Task: estimate the PBE result for HfRhBi (F-43m).
Answer: total magnetic moment per atom 0.00 μB per atom

Q: What does r2SCAN give for Mg3IrPd2 (Cmmm)?
A: The mass density is 8.67 g/cc, the decomposition energy (negative if stable) is -4 meV atom⁻¹, the E_coh is 4.03 eV per atom and the electronic DOS g(EF) is 0.20 per eV per atom.

Task: estimate the LDA (VWN) result for ordered Ta0.5Nb0.5P (P-6m2, hexagonal).
Answer: D(E) averaged from about 0.2 eV below to about 0.2 eV above EF 0.184 states/eV per atom and Fermi velocity averaged over the Fermi surface 3.449 10⁵ m/s

Q: What does rVV10 give for a nanosheet of GeBi2Te4 (R-3m, rhombohedral) (layer number N = 1)?
A: The cleavage energy Ecl is 0.42 J/m2.

Task: estimate the r2SCAN result for NbAlCaBaO6 (F-43m, cubic).
Answer: heat of formation -3.21 eV per atom

Task: estimate the AM05 result for K4H3I (Pm-3m, cubic).
Answer: electron band mass 0.53 m₀

Task: estimate the r2SCAN+rVV10 result for RbInTe2 (I-4m2).
Answer: mass density 5.06 g/cc, decomposition energy (negative if stable) 54 meV atom⁻¹ and E_coh 2.96 eV per atom

Task: estimate the r2SCAN+rVV10 result for palladium phosphide sulfide (Pbcn, orthorhombic).
Answer: lowest optical phonon frequency 18 cm-1 and ω_max(Γ) with LO–TO splitting 491 cm-1